First-principles data

According to DFT (PBEsol), a neutral Mg_Ni center in Mg3Ni2Ga [Fd-3m] (24-atom cell, from the pure elements) has an E_form of 1.2 eV.
At the r2SCAN+SOC level, a neutral In_Bi center in In9SnBi2 [P4/mmm] (24-atom cell, from the pure elements) (remark: doubtful: it includes the strain energy of another functional's geometry) shows an E_form of -0.3 eV.
At the r2SCAN meta-GGA level, a neutral V_Ru center in Ru3IrO8 [Immm] (site 4f at 0.25 0.5 0, Ru-rich) shows an E_form of 4.3 eV.
According to r2SCAN meta-GGA, a neutral Mo vacancy in Mo3B2 [P4/mbm] (site 2a at 0 0 0, Mo-rich) has an E_form of 1.4 eV.
At the r2SCAN+U level, a neutral V_O center in chromium sesquioxide (Cr2O3) [R-3c] (O-rich) shows an E_form of 5.7 eV.
According to rVV10, a neutral S_i center in TiSnTaS6 [Cm] (27-atom cell, from the pure elements) has an E_form of 1.4 eV.
At the rev-vdW-DF2 level, a neutral In_i center in Ir4InSe8 [I-4m2] (26-atom cell, from the pure elements) (remark: doubtful: it includes the strain energy of another functional's geometry) shows an E_form of -0.1 eV.
At the PET-OMat-S+D3(BJ) (machine-learned potential) level, a neutral Ti_La center in LaYTiO5 [P1] (32-atom cell, from the pure elements) shows an E_form of 1.1 eV.
At the DFT (PBEsol) level, a neutral V_Zn center (site 3 of 5) in Hg2Zn5S6Se [P1] (28-atom cell, from the pure elements) shows an E_form of 3.6 eV.
According to TM, a neutral Nb_Pd center (site 2 of 4) in Hf2NbPd9 [P4/mmm] (24-atom cell, from the pure elements) (remark: doubtful: it includes the strain energy of another functional's geometry) has an E_form of 1.9 eV.
According to r2SCAN+D3(BJ), a neutral Cu_i center in CuSO3 [C2/m] (30-atom cell, from the pure elements) (remark: doubtful: it includes the strain energy of another functional's geometry) has an E_form of 0.9 eV.
According to r2SCAN meta-GGA, a neutral Zn_i center in Sr3Zn8Ga3 [P-1] (28-atom cell, from the pure elements) has an E_form of -0.4 eV.
At the r2SCAN+D3(BJ)-ATM level, a neutral B_i center in Pd5HgAs [P4/mmm] (28-atom cell, from the pure elements) shows an E_form of 0.7 eV.
At the DFT (PBEsol) level, a neutral V_Zn center (5-fold site) in CaZn2Sn2 [P4/nmm] (30-atom cell, from the pure elements) (remark: doubtful) shows an E_form of -0.2 eV.
According to MACE-MPA-0 (machine-learned potential), a neutral H_i center in Nb4Mn3Fe [Pmmm] (32-atom cell, from the pure elements) has an E_form of 0.1 eV.
According to r2SCAN meta-GGA, a neutral V_Ge center in Mn3Ge5Br16 [Cm] (Ge-rich) has an E_form of 0.9 eV.
According to r2SCAN meta-GGA, a neutral La_Ba center in Ba2LaRuO6 [R-3] (30-atom cell, from the pure elements) (remark: not the ground state) has an E_form of -1.2 eV.
According to PET-OMat-S (machine-learned potential), a neutral Si_C center in CeCr2CSi2 [P4/mmm] (24-atom cell, from the pure elements) has an E_form of 1.7 eV.
At the SCAN+rVV10 level, a neutral Vac_Mo center in V2MoSi [Ama2] (32-atom cell, from the pure elements) (remark: doubtful: it includes the strain energy of another functional's geometry) shows an E_form of 3.2 eV.
At the r2SCAN meta-GGA level, a neutral N vacancy in Lu3Hf2N5 [R-3m] (N-rich) shows an E_form of 4.5 eV.
At the HSE06 hybrid DFT level, a neutral Ba interstitial in Ba5Sr4Ca4 [P-1] (26-atom cell, from the pure elements) (remark: doubtful: it includes the strain energy of another functional's geometry) shows an E_form of 0.8 eV.
According to MACE-MPA-0 (machine-learned potential), a neutral Te vacancy (site 1 of 6) in SnGe2Te3 [Cm] (36-atom cell, from the pure elements) has an E_form of 1.5 eV.
According to r2SCAN meta-GGA, a neutral Co vacancy in Fe2Co3Ge [P-3m1] (Co-rich) has an E_form of 0.7 eV.
At the r2SCAN+rVV10 level, a neutral V_S center in tungsten sulfide selenide (WSeS) [P-3m1] (site 2d at 1/3 2/3 0.82, S-rich) shows an E_form of 3.6 eV.
According to r2SCAN meta-GGA, a neutral V_Ag center in Ag3InTiSe4 [P-43m] (36-atom cell, from the pure elements) has an E_form of 1.0 eV.
At the r2SCAN meta-GGA level, a neutral V_Ta center in Sr2LaTa3O11 [Immm] (site 4i at 0 0 0.14, Ta-rich) shows an E_form of 14.2 eV.
According to PET-OMAD-S (machine-learned potential), a neutral V_Se center (site 4 of 4) in ordered PtSe1.6Te0.4 [P-3m1] (45-atom cell, from the pure elements) (remark: doubtful: it includes the strain energy of another functional's geometry) has an E_form of 2.0 eV.
According to SOGGA11, a neutral Hg_i center in AgHgF6 [P-1] (32-atom cell, from the pure elements) (remark: doubtful: it includes the strain energy of another functional's geometry) has an E_form of -3.2 eV.
At the r2SCAN meta-GGA level, a neutral V_O center in Pb3CuRu4O14 [R-3m] (O-rich) shows an E_form of 0.8 eV.
At the r2SCAN meta-GGA level, a neutral V_Mn center in MnCoP [Pnma] (Mn-rich) shows an E_form of 1.4 eV.
At the HSE06+D3 level, a neutral V_S center in Sr4Bi2S7 [R-3m] (S-rich) shows an E_form of 2.2 eV.
At the r2SCAN+rVV10 level, a neutral Cd vacancy in Mg4CdTe5 [P3m1] (Cd-rich) shows an E_form of 3.1 eV.